Formula	Space group	Case	Functional	Remark	E$_{surf}$ [J/m2]
Ag4TeO5	I4/m	(001) surface, 5.9 Å film	PET-OMAD-S (machine-learned potential)	-	0.64
BaSe$_{2}$Te(001) surface	C2/c, no. 15	7.2 Å thick layer	r²SCAN	-	0.23
delafossite AgO$_{2}$Yb(01$\bar{1}$2) surface	-	terminated by O over YbAg	r²SCAN	-	0.80
AlFeH$_{6}$Li(01$\bar{1}$2) surface	R3, no. 146	non-spin-polarized	r²SCAN	may be polar	0.99
B$_{10}$Hf$_{4}$Li$_{2}$Mg$_{2}$Na(0001) surface	P3m1, no. 156	-	r²SCAN	-	0.17
MnP-type AsRh(011) surface	-	-	r²SCAN	-	0.78
chalcopyrite BeGeP$_{2}$(112) surface	-	-	r²SCAN+rVV10	may be polar	1.48
InN$_{3}$OSn$_{2}$(11$\bar{2}$3) surface	R$\bar{3}$m, no. 166	-	r²SCAN	-	1.73
ScInN2	Pmc21	(010) surface, 12.2 Å film	GGA-PBEsol	-	1.37
BiCuS$_{2}$(11$\bar{2}$0) surface	R$\bar{3}$m, no. 166	10.4 Å thick layer	LDA	doubtful: it includes the strain energy of another functional's geometry	0.49
NaAlTe2	I222	(110) surface	r²SCAN	-	0.10
Ca$_{4}$PbTe$_{5}$(110) surface	I4/mmm, no. 139	9.5 Å thick layer	GGA-PBEsol	-	0.34
Al$_{2}$As$_{4}$HgSi(100) surface	I$\bar{4}$2m, no. 121	-	r²SCAN	-	0.83
O$_{9}$Sr$_{3}$TiV$_{2}$(01$\bar{1}$1) surface	P$\bar{3}$m1, no. 164	-	r²SCAN	-	1.24
AgInS$_{2}$(311) surface	Fd$\bar{3}$m, no. 227	-	r²SCAN	perhaps lowered by a distortion	0.43
Co3Sn2	Pnma	(001) surface, ending in Sn over 3 Co	r²SCAN	-	1.14
CuLaMg$_{4}$(20$\bar{2}$1) surface	P$\bar{6}$2m, no. 189	-	r²SCAN	-	0.95
CaZn2N2	P-3m1	(20-21) surface	r²SCAN	-	1.10
AgAlCdTe$_{3}$(100) surface	C222$_{1}$, no. 20	-	r²SCAN+rVV10	perhaps lowered by a distortion	0.43
Nb6MoCr	I4/mmm	(100) surface, 4.5 Å film	r²SCAN	doubtful: the cells may be in different spin or electronic states, so their differences needn't come from the stated change	2.43
CdNi$_{2}$O$_{4}$(103) surface	I4$_{1}$/amd, no. 141	-	r²SCAN+U+rVV10	may be polar	1.36
Au$_{4}$CuGa$_{2}$(110) surface	Pbam, no. 55	10.9 Å thick layer	BEEF-vdW	doubtful: it includes the strain energy of another functional's geometry	0.69
GeNiSiTi(100) surface	Pmn2$_{1}$, no. 31	5.8 Å thick layer	GGA-PBEsol	-	1.42
Bi$_{2}$MnS$_{4}$(51$\bar{5}$) surface	C2/m, no. 12	-	r²SCAN+rVV10	-	0.57